When Mn2O3 (R-3, No. 148) is calculated with r2SCAN+U, the crystal density is 5.11 g/cm³ and the energy above the convex hull of competing phases is 29 meV atom⁻¹. Experimentally, Mn2O3 (bixbyite, Tl2O3 type, Ia-3) has a density of 5.032 g/cm³ (298 K, X-ray density).